DFT results

With DFT-r2SCAN, we obtain for Sc₆IrAu₅ (Cmmm) a L* of 67, an a* of 14, a b* coordinate in CIELAB colour space of 16 and a colour coordinate C* (CIELAB) of 21.
With r2SCAN+rVV10, we obtain for Hg₂TeSe (P-4m2) a L* of 65, an a* of 1, a b* coordinate in CIELAB colour space of 3 and a colour coordinate C* (CIELAB) of 3.
With DFT-r2SCAN, we obtain for Sc2RhGe2 (C2/m) a L* of 74, an a* of 0.00, a b* coordinate in CIELAB colour space of 2 and a colour coordinate C* (CIELAB) of 2.
With DFT-r2SCAN, we obtain for DyNi4Cd (F-43m) a L* of 82, an a* of 0.00, a b* coordinate in CIELAB colour space of 14 and a colour coordinate C* (CIELAB) of 14.
Calculations on Ba₂BiTe₄ (C2/m) with r2SCAN+rVV10 yield a L* of 73, an a* of 0.00, a b* coordinate in CIELAB colour space of 12 and a colour coordinate C* (CIELAB) of 12.
Calculations on ScCu₆Al (Pm-3) with DFT-r2SCAN yield a L* of 81, an a* of -1, a b* coordinate in CIELAB colour space of 4 and a colour coordinate C* (CIELAB) of 4.
Calculations on W2Rh (I4/mmm) with DFT-r2SCAN yield a L* of 82, an a* of 1, a b* coordinate in CIELAB colour space of -2 and a colour coordinate C* (CIELAB) of 3.
With DFT-r2SCAN, we obtain for Ta₄GaAlB₂ (P-6m2) a L* of 73, an a* of 0.00, a b* coordinate in CIELAB colour space of 4 and a colour coordinate C* (CIELAB) of 4.
Calculations on Ti₄GeSi (P4/mcc) with DFT-r2SCAN yield a L* of 77, an a* of 3, a b* coordinate in CIELAB colour space of 2 and a colour coordinate C* (CIELAB) of 3.
Calculations on Rh₂SnBi (P-6m2) with DFT-r2SCAN yield a L* of 78, an a* of -1, a b* coordinate in CIELAB colour space of 11 and a colour coordinate C* (CIELAB) of 11.
With DFT-r2SCAN, we obtain for Y₂Pd (Pnma) a L* of 76, an a* of 0.00, a b* coordinate in CIELAB colour space of 12 and a colour coordinate C* (CIELAB) of 12.
Calculations on Fe₂Rh₄ZnAl (P4/mmm) with DFT-r2SCAN yield a L* of 81, an a* of 0.00, a b* coordinate in CIELAB colour space of -2 and a colour coordinate C* (CIELAB) of 2.
Calculations on Zr₄Zn₃In (P4/mmm) with DFT-r2SCAN yield a L* of 79, an a* of -1, a b* coordinate in CIELAB colour space of 1 and a colour coordinate C* (CIELAB) of 2.
With DFT-r2SCAN, we obtain for Ca₃Ni₄Ga₄ (I-43m) a L* of 76, an a* of 1, a b* coordinate in CIELAB colour space of 3 and a colour coordinate C* (CIELAB) of 3.
Calculations on TaMo₃Ga₂C₂ (P3m1) with DFT-r2SCAN yield a L* of 74, an a* of 7, a b* coordinate in CIELAB colour space of -1 and a colour coordinate C* (CIELAB) of 7.
Calculations on Bi₂Ge₃S₆ (R3m) with r2SCAN+rVV10 yield a L* of 73, an a* of 0.00, a b* coordinate in CIELAB colour space of -1 and a colour coordinate C* (CIELAB) of 1.
Calculations on hexagonal perovskite Ba₃YbRu₂O₉ with DFT-r2SCAN yield a L* of 50, an a* of -2, a b* coordinate in CIELAB colour space of -2 and a colour coordinate C* (CIELAB) of 3.
Calculations on Nb₆RuZn (I4/mmm) with DFT-r2SCAN yield a L* of 84, an a* of -4, a b* coordinate in CIELAB colour space of 4 and a colour coordinate C* (CIELAB) of 6.
Calculations on Y₃RuB₇ (Cmcm) with DFT-r2SCAN yield a L* of 70, an a* of -1, a b* coordinate in CIELAB colour space of 0.00 and a colour coordinate C* (CIELAB) of 1.
Calculations on Li₄Pt₃Si (R32) with DFT-r2SCAN yield a L* of 76, an a* of -1, a b* coordinate in CIELAB colour space of 1 and a colour coordinate C* (CIELAB) of 2.
Calculations on Sc₂CoGaC (P4/mmm) with DFT-r2SCAN yield a L* of 77, an a* of 1, a b* coordinate in CIELAB colour space of 3 and a colour coordinate C* (CIELAB) of 4.
With DFT-r2SCAN, we obtain for AcZnAl₃ (I4mm) a L* of 82, an a* of 0.00, a b* coordinate in CIELAB colour space of -2 and a colour coordinate C* (CIELAB) of 2.
With DFT-r2SCAN, we obtain for Sc₄HfN₄ (I4/m) a L* of 64, an a* of 11, a b* coordinate in CIELAB colour space of 19 and a colour coordinate C* (CIELAB) of 22.
Calculations on Ca4AuBiO (I4mm) with r2SCAN+rVV10 yield a L* of 60, an a* of -1, a b* coordinate in CIELAB colour space of -14 and a colour coordinate C* (CIELAB) of 14.
With DFT-r2SCAN, we obtain for K₄IrH₆ (Im-3m) a L* of 16, an a* of -1, a b* coordinate in CIELAB colour space of -19 and a colour coordinate C* (CIELAB) of 19.
Calculations on SmRu₂B₂ (Fddd) with DFT-r2SCAN yield a L* of 77, an a* of 0.00, a b* coordinate in CIELAB colour space of 5 and a colour coordinate C* (CIELAB) of 5.
With DFT-r2SCAN, we obtain for Y₂Cu₂Ga₃ (Cmcm) a L* of 75, an a* of -2, a b* coordinate in CIELAB colour space of 1 and a colour coordinate C* (CIELAB) of 2.
With DFT-r2SCAN, we obtain for La₃Au₄In₂ (C2/m) a L* of 78, an a* of 0.00, a b* coordinate in CIELAB colour space of 8 and a colour coordinate C* (CIELAB) of 8.
Calculations on Mg₄Ag₂Au (R-3m) with DFT-r2SCAN yield a L* of 89, an a* of -1, a b* coordinate in CIELAB colour space of 0.00 and a colour coordinate C* (CIELAB) of 1.
With DFT-r2SCAN, we obtain for γ′-tetrairon nitride a L* of 74, an a* of 3, a b* coordinate in CIELAB colour space of 1 and a colour coordinate C* (CIELAB) of 3.
Calculations on CaYIr4Ge4 (P4/mmm) with DFT-r2SCAN yield a L* of 72, an a* of 2, a b* coordinate in CIELAB colour space of 5 and a colour coordinate C* (CIELAB) of 5.
Calculations on PdAuZn₆ (C2/m) with DFT-r2SCAN yield a L* of 87, an a* of 2, a b* coordinate in CIELAB colour space of 7 and a colour coordinate C* (CIELAB) of 7.